Simulation summary

CaAl2As2 (calcium aluminum arsenide) (R-3m, rhombohedral) by PET-OMat-S (machine-learned potential) -> unit cell volume (hexagonal axes, 15 atoms) 355.4 Å³
pyrargyrite (Ag3SbS3) (R3c) by DFT-r2SCAN -> conventional cell volume (hexagonal axes) 958.9 Å³, number of formula units Z 6
Hf-Cr-Zn compound Hf2CrZn (P4/mmm, tetragonal) by DFT-HSE06 -> volume of the conventional unit cell 70.34 Å³, number of formula units Z 1
Li2NiO2 (lithium nickel oxide) (Immm, orthorhombic) by r2SCAN+rVV10 -> unit cell volume 91.10 Å³, number of formula units Z 2
D019 AlTi3 by MEAM (force field) -> unit cell volume 135.8 Å³, number of formula units Z 2
CuAuSn (F-43m) by DFT-PBEsol -> unit cell volume (12 atoms) 223.5 Å³
LaAlS2 (lanthanum aluminum sulfide) (P21/m, monoclinic) by TPSS -> unit cell volume 172.2 Å³, number of formula units Z 2, volume per atom 21.52 Å³
Mg-In-Cd compound Mg4In3Cd (P4/mmm, tetragonal) by DFT-PBEsol -> unit cell volume (8 atoms) 174.5 Å³
CaNiSi3 (calcium nickel silicide) (I4mm, tetragonal) by DFT-PBEsol -> volume of the unit cell (10 atoms) 157.3 Å³, volume per atom 15.73 Å³
Be2PoSe (I-42d) by DFT-HSE06 -> cell volume (16 atoms) 330.4 Å³
Mn5AgAs2 (manganese silver arsenide) (Pmmn, orthorhombic) by r2SCAN+rVV10 -> unit cell volume 1246 Å³, number of atoms in the cell 80
POI3 (Pmn21) by rev-vdW-DF2 -> unit cell volume 365.3 Å³, number of atoms in the cell 10, volume per atom 36.53 Å³